Simulation summary

## ZnBeS₂ (P4̄m2, #115)
r²SCAN results
max. thickness-shear k²: 0.0 %
largest effective transverse piezoelectric coefficient of a clamped film: 0.03 C/m²
maximum harvesting FOM (e31,f)²/(ε_0ε_r): 0.02 GPa

## Mg2TeSe (P3m1)
r2SCAN+rVV10 and r2SCAN results
max. thickness-shear k²: 5.5 %
largest effective transverse piezoelectric coefficient of a clamped film: 0.33 C/m²
maximum harvesting FOM (e31,f)²/(ε_0ε_r): 1.6 GPa

## Mg₂SiSe₄ (I4̄2m, #121)
r2SCAN+rVV10 and r2SCAN results
max. thickness-shear k²: 5.1 %
largest effective transverse piezoelectric coefficient of a clamped film: 0.30 C/m²
maximum harvesting FOM (e31,f)²/(ε_0ε_r): 1.4 GPa

## NiMn2SnO6 (P1)
r2SCAN+U and HSE06 results
max. thickness-shear k²: 2.1 %
largest effective transverse piezoelectric coefficient of a clamped film: 0.55 C/m²
maximum harvesting FOM (e31,f)²/(ε_0ε_r): 3.1 GPa

## CuGaGeTe₄ (I4̄, #82)
r2SCAN+rVV10 and r2SCAN results
max. thickness-shear k²: 0.8 %
largest effective transverse piezoelectric coefficient of a clamped film: 0.20 C/m²
maximum harvesting FOM (e31,f)²/(ε_0ε_r): 0.3 GPa